{"formula": "Au4P2S6", "sg": "P1", "xc": "optB86b-vdW", "unit cell volume (Z = 1) [Å³]": 260.4}
{"formula": "Rh4SiP", "sg": "R-3m", "xc": "DFT-PBEsol", "unit cell volume (hexagonal axes) [Å³]": 251.8, "number of formula units Z": 3}
{"formula": "BaNiNpO6", "sg": "C2", "xc": "r2SCAN+U", "conventional cell volume [Å³]": 280.8, "number of formula units Z": 2}
{"formula": "Zr4CuRh", "sg": "P4/mmm", "xc": "DFT-HSE06", "volume of the conventional unit cell (Z = 1) [Å³]": 116.4}